Computed values

compound, space group, case, functional, remark, result
tetragonal TaRuRhGa, "I-4m2, no. 119", "(100) surface plane, 10.3 Å film", r²SCAN, -, average DOS within approximately ±0.2 eV of the Fermi level 0.623 states/eV per atom
monoclinic hafnium oxide, "P21/c, no. 14", N_{O}-Lu_{Hf}, HSE06, the host may rearrange around Lu_Hf–N_O(+1), total magnetic moment in charge state +1 1 Bohr magnetons